Computed values

LaRu2Si2N [I4/mmm]
functional: DFT-r2SCAN
ħω_p: 2.73 eV
r.m.s. Fermi speed: 4.54 ×10⁵ m/s
electrical resistivity times electron MFP: 33.0 ×10⁻¹⁶ Ω m²
ω_p,min: 2.70 eV
highest plasma frequency ω_p in any direction: 2.77 eV
product of resistivity and electron mean free path along the most favourable axis: 30.6 ×10⁻¹⁶ Ω m²

Ca5Pb3 [P6_3/mcm, No. 193]
functional: DFT-r2SCAN
ħω_p: 1.84 eV
r.m.s. Fermi speed: 2.36 ×10⁵ m/s
electrical resistivity times electron MFP: 36.5 ×10⁻¹⁶ Ω m²
ω_p,min: 1.27 eV
highest plasma frequency ω_p in any direction: 2.63 eV
product of resistivity and electron mean free path along the most favourable axis: 18.6 ×10⁻¹⁶ Ω m²

PdSn4 [P4/nbm]
functional: DFT-r2SCAN
ħω_p: 5.32 eV
r.m.s. Fermi speed: 8.10 ×10⁵ m/s
electrical resistivity times electron MFP: 15.1 ×10⁻¹⁶ Ω m²
ω_p,min: 5.30 eV
highest plasma frequency ω_p in any direction: 5.38 eV
product of resistivity and electron mean free path along the most favourable axis: 14.2 ×10⁻¹⁶ Ω m²

Ag2Ni2SbO6 [C2/m, No. 12]
functional: r²SCAN+U
ħω_p: 0.69 eV
r.m.s. Fermi speed: 0.95 ×10⁵ m/s
electrical resistivity times electron MFP: 114 ×10⁻¹⁶ Ω m²
ω_p,min: 0.51 eV
highest plasma frequency ω_p in any direction: 0.82 eV
product of resistivity and electron mean free path along the most favourable axis: 94.3 ×10⁻¹⁶ Ω m²

Mg8Rh2Ag [Cmmm, No. 65]
functional: DFT-r2SCAN
ħω_p: 4.61 eV
r.m.s. Fermi speed: 5.86 ×10⁵ m/s
electrical resistivity times electron MFP: 14.4 ×10⁻¹⁶ Ω m²
ω_p,min: 3.90 eV
highest plasma frequency ω_p in any direction: 5.66 eV
product of resistivity and electron mean free path along the most favourable axis: 9.70 ×10⁻¹⁶ Ω m²

Co3Ir [Pmmn, No. 59]
functional: DFT-r2SCAN
ħω_p: 5.16 eV
r.m.s. Fermi speed: 4.02 ×10⁵ m/s
electrical resistivity times electron MFP: 8.78 ×10⁻¹⁶ Ω m²
ω_p,min: 4.78 eV
highest plasma frequency ω_p in any direction: 5.66 eV
product of resistivity and electron mean free path along the most favourable axis: 6.75 ×10⁻¹⁶ Ω m²

V3Rh2Pd3 [Immm, No. 71]
functional: DFT-r2SCAN
ħω_p: 3.03 eV
r.m.s. Fermi speed: 2.57 ×10⁵ m/s
electrical resistivity times electron MFP: 15.6 ×10⁻¹⁶ Ω m²
ω_p,min: 2.12 eV
highest plasma frequency ω_p in any direction: 3.40 eV
product of resistivity and electron mean free path along the most favourable axis: 12.7 ×10⁻¹⁶ Ω m²

V2CrFe [P4/mmm, No. 123]
functional: DFT-r2SCAN
ħω_p: 4.74 eV
r.m.s. Fermi speed: 4.47 ×10⁵ m/s
electrical resistivity times electron MFP: 10.5 ×10⁻¹⁶ Ω m²
ω_p,min: 4.68 eV
highest plasma frequency ω_p in any direction: 4.86 eV
product of resistivity and electron mean free path along the most favourable axis: 10.5 ×10⁻¹⁶ Ω m²

La3Au2Sn4 [C2/m, No. 12]
functional: DFT-r2SCAN
ħω_p: 2.50 eV
r.m.s. Fermi speed: 3.25 ×10⁵ m/s
electrical resistivity times electron MFP: 27.8 ×10⁻¹⁶ Ω m²
ω_p,min: 2.31 eV
highest plasma frequency ω_p in any direction: 2.59 eV
product of resistivity and electron mean free path along the most favourable axis: 24.2 ×10⁻¹⁶ Ω m²

Ag2Au2Zn5 [C2/m, No. 12]
functional: DFT-r2SCAN
ħω_p: 7.01 eV
r.m.s. Fermi speed: 10.9 ×10⁵ m/s
electrical resistivity times electron MFP: 11.7 ×10⁻¹⁶ Ω m²
ω_p,min: 6.49 eV
highest plasma frequency ω_p in any direction: 7.71 eV
product of resistivity and electron mean free path along the most favourable axis: 10.2 ×10⁻¹⁶ Ω m²

Ce2GdPt3Pb3 [Amm2]
functional: DFT-r2SCAN
ħω_p: 2.21 eV
r.m.s. Fermi speed: 3.43 ×10⁵ m/s
electrical resistivity times electron MFP: 37.0 ×10⁻¹⁶ Ω m²
ω_p,min: 1.68 eV
highest plasma frequency ω_p in any direction: 2.94 eV
product of resistivity and electron mean free path along the most favourable axis: 21.2 ×10⁻¹⁶ Ω m²

Heusler LaAu2In
functional: DFT-r2SCAN
ħω_p: 5.83 eV
r.m.s. Fermi speed: 8.35 ×10⁵ m/s
electrical resistivity times electron MFP: 12.6 ×10⁻¹⁶ Ω m²